crystal, symmetry, method, remark, result
K2PbCl4F2, C2/m, r²SCAN+rVV10, -, volume of the unit cell 436.1 Å³; number of atoms in the cell 18
CuBe, R-3m, r²SCAN, -, "volume of the unit cell (hexagonal axes, 18 atoms) 173.7 Å³; volume per atom 9.650 Å³"
V4Mo2C3As3, C2/c, r²SCAN, -, volume of the unit cell (48 atoms) 590.9 Å³
CsNaTe, P4/nmm, GGA-PBEsol, -, volume of the unit cell 234.1 Å³; number of atoms in the cell 6
Zn2GaSbN4, I-4, r²SCAN+rVV10, -, volume of the unit cell (16 atoms) 197.6 Å³; volume per atom 12.35 Å³
RbVF4, P4/mbm, r²SCAN+U, -, volume of the unit cell (12 atoms) 185.0 Å³; volume per atom 15.42 Å³
CuW3, Immm, EAM (force field), doubtful: it relaxed to a cell whose proportions differ from the given one's by over 8%, volume of the unit cell (8 atoms) 122.9 Å³
α-B, R-3m, GGA-PBEsol, -, volume of the unit cell (hexagonal axes) 257.7 Å³; number of atoms in the cell 36; volume per atom 7.159 Å³
SbNS2F6, C2/m, r²SCAN+rVV10, -, volume of the unit cell 320.3 Å³; number of formula units Z 2
BaAg2ZnSb, Imm2, HSE, -, volume of the unit cell (Z = 2) 255.3 Å³
BaSi2O4(OH)2·2H2O, P2_1/c, r²SCAN, -, volume of the unit cell 699.7 Å³; number of atoms in the cell 68; volume per atom 10.29 Å³
quartz (SiO2), P3_121, non-SCC DFTB (tight binding), -, volume of the unit cell 110.7 Å³; number of atoms in the cell 9; volume per atom 12.30 Å³
Ni2InSb, Pmn2_1, PET-OMat-S (machine-learned potential), doubtful: it relaxed to a cell whose proportions differ from the given one's by over 8%, volume of the unit cell (8 atoms) 135.6 Å³
T′-phase Nd2CuO4, -, PBE0, -, volume of the unit cell 190.8 Å³; number of atoms in the cell 14
NaSiB3, R-3m, r²SCAN, -, "volume of the unit cell (hexagonal axes, 30 atoms) 353.7 Å³"
Ti5Ru4Ga, P4/mmm, r²SCAN, -, volume of the unit cell 146.1 Å³; number of atoms in the cell 10; volume per atom 14.61 Å³
cubic perovskite NdAlO3, -, GGA-PBEsol, not the ground state, volume of the unit cell 51.46 Å³; number of atoms in the cell 5
Pb2NI, R-3m, LDA, -, "volume of the unit cell (hexagonal axes, 12 atoms) 288.5 Å³"
WMo5N6, P-3m1, PET-OMAD-S (machine-learned potential), -, volume of the unit cell (12 atoms) 117.8 Å³; volume per atom 9.815 Å³
CsRb2Au3P2, R-3m, r²SCAN+rVV10, -, "volume of the unit cell (hexagonal axes, 24 atoms) 692.4 Å³; volume per atom 28.85 Å³"
Na2AgPbF6, R3, r²SCAN, -, "volume of the unit cell (hexagonal axes, 30 atoms) 457.5 Å³"
Cs4Mg3Cl10, I4/mmm, r²SCAN+rVV10, -, volume of the unit cell (Z = 2) 940.8 Å³
ordered MgSe0.5Te0.5, R-3m, GGA-PBEsol, -, volume of the unit cell (hexagonal axes) 274.9 Å³; number of atoms in the cell 12
KSnH, P2_1/m, r²SCAN, -, volume of the unit cell 164.4 Å³; number of formula units Z 2